{"compound": "non-crystalline Si0.39B0.35Al0.26O0.883N0.541", "method": "r2SCAN+rVV10", "remark": "a learned potential made the glass", "density (d) [g/cm3]": 2.581, "modulus of elasticity [GPa]": 119.439, "average coordination number of the cations": 3.704, "mean bond length [Å]": 1.646, "formation energy per atom (E_form) [eV atom⁻¹]": -2.113}
{"compound": "MoNb6Ti", "space_group": "No. 65", "method": "r2SCAN meta-GGA", "theoretical density [g/cm3]": 8.29}